Computed values

Calculations on an antimony substitutional on zirconium (Sb_Zr) in melt-quenched amorphous Zr₃₃.₃₃O₆₆.₆₇ (mean across sites) with HSE06 hybrid DFT (remark: this method missed its lab check; a learned potential made the glass; only 3 of 6 sites gave a value) yield a vertical level above valence band (charge +1 to 0) of 5.00 eV and a vertical level below conduction band (charge +1 to 0) of 0.25 eV. Calculations on a tungsten substitutional on silicon (W_Si) in melt-quenched amorphous Si₃₆.₃₆N₁₈.₁₈O₄₅.₄₅ (mean across sites) with HSE06 hybrid DFT (remark: this method missed its lab check in oxides; a learned potential made the glass; HSE06 spreads holes too much in silica) yield a vertical level above valence band (charge +2 to +1) of 1.77 eV, a vertical level below conduction band (charge +2 to +1) of 3.69 eV, a vertical level above valence band (charge +1 to 0) of 3.31 eV, a vertical level below conduction band (charge +1 to 0) of 2.15 eV, a vertical level above valence band (charge 0 to +1) of 1.22 eV and a vertical level below conduction band (charge 0 to +1) of 4.24 eV. With HSE06 hybrid DFT, we obtain for titanium at an interstitial site (Tiᵢ) in melt-quenched amorphous Ta₂₈.₅₇O₇₁.₄₃ (mean across sites) (remark: this method missed its lab check; a learned potential made the glass) a vertical level above valence band (charge +4 to +3) of 3.95 eV, a vertical level below conduction band (charge +4 to +3) of 0.94 eV, a vertical level above valence band (charge +3 to +4) of 1.42 eV, a vertical level below conduction band (charge +3 to +4) of 3.46 eV, a vertical level above valence band (charge +2 to +3) of 2.64 eV and a vertical level below conduction band (charge +2 to +3) of 2.25 eV.